Simulation summary

We ran DFT-r2SCAN on SrAg2Al [P63/mmc] and found that its mean atomic volume is 25 Å^3/atom.
When HfTiSi<sub>2</sub>C<sub>4</sub> [P3m1] is calculated with PET-MAD-S 1.6+D3(BJ) (machine-learned potential), the lowest optical phonon frequency at Γ (imaginary shown as negative) is 69.94 1/cm.